Simulation summary

Compound	Space group	Functional	Result
NaSb	P21/c	SCAN	unit-cell volume (16 atoms) 468.5 Å³; volume per atom 29.28 Å³
sodium hexafluorobismuthate (NaBiF6)	R-3	r2SCAN+rVV10	unit-cell volume (hexagonal axes, Z = 3) 353.0 Å³
Sr4SiGeO8	F222	DFT (PBEsol)	unit-cell volume 861.2 Å³; number of formula units Z 4
InAg3	Fmmm	DFT (PBEsol)	unit-cell volume (16 atoms) 283.6 Å³
Sc2TiNbGe2	P-4m2	DFT (r2SCAN)	unit-cell volume (6 atoms) 112.3 Å³
PbGa2Ni2	P-3m1	DFT (PBEsol)	unit-cell volume 79.87 Å³; number of formula units Z 1; volume per atom 15.97 Å³
ScTbGe	I4/mmm	DFT (r2SCAN)	unit-cell volume (Z = 4) 279.0 Å³
Pd3Bi2As	Cmc21	DFT (r2SCAN)	unit-cell volume 492.5 Å³; number of formula units Z 4
GaVO3	R3c	r2SCAN+U	unit-cell volume (hexagonal axes, Z = 6) 299.4 Å³
ZnCaOTe	P6_3mc	PET-OMAD-S (machine-learned potential)	unit-cell volume 166.5 Å³; number of atoms in the cell 8; volume per atom 20.81 Å³
Ga2Zr	P6/mmm	rSCAN	unit-cell volume 52.91 Å³; number of atoms in the cell 3; volume per atom 17.64 Å³
AlInAsSb	Pmm2	DFT (PBEsol)	unit-cell volume 114.0 Å³; number of formula units Z 1
Al3Co4Ti2	P-3m1	SevenNet-l3i5 (machine-learned potential)	unit-cell volume (Z = 1) 114.3 Å³
SnPt2Tm	P6_3/mmc	DFT (r2SCAN)	unit-cell volume (8 atoms) 157.5 Å³
CsVO3	Pbcm	MS2	unit-cell volume 392.8 Å³; number of formula units Z 4
Ni6VHf	P-6m2	DFT (PBE)	unit-cell volume 96.31 Å³; number of formula units Z 1; volume per atom 12.04 Å³
SrBaAs	I4/mmm	DFT (PBEsol)	unit-cell volume (12 atoms) 393.5 Å³
Cd5BeS3Te3	Cm	MACE-MPA-0 (machine-learned potential)	unit-cell volume 682.8 Å³; number of formula units Z 2
Al4As3Sb	Pmm2	DFT (PBE)	unit-cell volume 200.7 Å³; number of formula units Z 1
ZrHfZn	I4mm	DFT (r2SCAN)	unit-cell volume 119.8 Å³; number of formula units Z 2
VAu3Te4	P-43m	r2SCAN+rVV10	unit-cell volume 235.8 Å³; number of atoms in the cell 8
Ag2Ca	P6/mmm	MS2	unit-cell volume 69.60 Å³; number of formula units Z 1
SrRuRhAs2	I-4m2	DFT (PBEsol)	unit-cell volume 193.6 Å³; number of atoms in the cell 10
stannite CZGeS	-	hybrid DFT (HSE06)	unit-cell volume 302.3 Å³; number of atoms in the cell 16